Task: estimate the HSE06 result for In5NP2As2 (space group R3m).
Answer: unit cell volume (hexagonal axes) 737.9 Å³ and number of formula units Z 3

Task: estimate the SG4 result for BaAuSn (space group P-6m2).
Answer: conventional cell volume 87.12 Å³ and number of atoms in the cell 3

Q: What does PET-MAD-S 1.6 (machine-learned potential) give for SrAuBi (space group P4/nmm)?
A: The unit cell volume is 181.3 Å³ and the number of atoms in the cell is 6.

Q: What does SG4 give for Rh2Ga2Sn (space group P-3m1)?
A: The unit cell volume (5 atoms) is 83.96 Å³.

Task: estimate the PBE result for Hf2VTaSi4 (space group Pmmm).
Answer: cell volume (8 atoms) 128.0 Å³ and volume per atom 16.00 Å³

Task: estimate the PBEsol result for Cu2GaAl2 (space group P3m1).
Answer: unit cell volume 72.37 Å³, number of formula units Z 1 and volume per atom 14.47 Å³

Task: estimate the PET-MAD-S 1.6 (machine-learned potential) result for Y2PTe (space group Cmcm).
Answer: unit cell volume 421.4 Å³ and number of formula units Z 4

Task: estimate the PET-OMat-S (machine-learned potential) result for Co3ZnN (space group Pm-3m).
Answer: cell volume V (Z = 1) 52.49 Å³

Task: estimate the HSE06 result for Cs2PdF3Br (space group Amm2).
Answer: unit cell volume (Z = 2) 383.3 Å³

Task: estimate the r2SCAN result for Ca2ZrTiO6 (space group P4/mmm).
Answer: volume of the unit cell 127.4 Å³ and number of formula units Z 1

Task: estimate the PBE result for Sn3Ge3Pb4 (space group Imm2).
Answer: unit cell volume 707.7 Å³, number of formula units Z 2 and volume per atom 35.38 Å³

Task: estimate the LAK result for Y2AsPO8 (space group I-4m2).
Answer: cell volume 306.3 Å³, number of atoms in the cell 24 and volume per atom 12.76 Å³

Q: What does r2SCAN give for H8Mn3P2O12 (space group P21/c) (remark: not the ground state)?
A: The cell volume V is 463.6 Å³ and the number of formula units Z is 2.

Task: estimate the r2SCAN+D3(BJ) result for HfTeHI (space group R3m).
Answer: unit cell volume (hexagonal axes, 12 atoms) 271.8 Å³ and volume per atom 22.65 Å³

Task: estimate the HSE06+D3 result for C5H13Cl3N2Zn (space group P21).
Answer: volume of the conventional unit cell 520.7 Å³, number of atoms in the cell 48 and volume per atom 10.85 Å³

Task: estimate the r2SCAN+rVV10 result for Hg2GeSe4 (space group I-4).
Answer: unit cell volume (Z = 2) 370.2 Å³ and volume per atom 26.44 Å³

Task: estimate the r2SCAN result for Ta5C3P2 (space group R-3m).
Answer: unit-cell volume (hexagonal axes) 387.0 Å³, number of formula units Z 3 and volume per atom 12.90 Å³

Q: What does PET-MAD-S 1.6 (machine-learned potential) give for MgAuF3 (space group Pm-3m)?
A: The unit cell volume is 61.05 Å³ and the number of formula units Z is 1.

Q: What does TM give for CaSb2TiO6 (space group R3)?
A: The unit-cell volume (hexagonal axes, 30 atoms) is 435.4 Å³.

Q: What does PBEsol give for Lu8O8H7F (space group R3m)?
A: The volume of the unit cell (hexagonal axes, 72 atoms) is 836.2 Å³.

Task: estimate the PBE result for β-tin Ge (space group I41/amd).
Answer: cell volume V 77.25 Å³ and number of atoms in the cell 4

Task: estimate the PBEsol result for BaSr5Ni2O8 (space group C2).
Answer: volume of the conventional unit cell 497.6 Å³ and number of formula units Z 2

Q: What does r2SCAN give for Sr3CaRh6Zn2 (space group R3m)?
A: The unit cell volume (hexagonal axes) is 673.6 Å³, the number of atoms in the cell is 36 and the volume per atom is 18.71 Å³.

Q: What does PBEsol give for Li7NbO6 (space group R3)?
A: The unit-cell volume (hexagonal axes, Z = 3) is 384.4 Å³.